Computed values

At the HSE06+D3(BJ) level, 1T-tantalum disulfide shows a unit-cell volume (3 atoms) of 54.04 Å³.